{"formula": "TcOsLi4O6", "sg": "C2, No. 5", "xc": "DFT (r2SCAN)", "conduction-band effective mass [mₑ]": 17.00}
{"formula": "AgYOSe", "sg": "R-3m, No. 166", "xc": "AM05", "conduction-band effective mass [mₑ]": 0.31}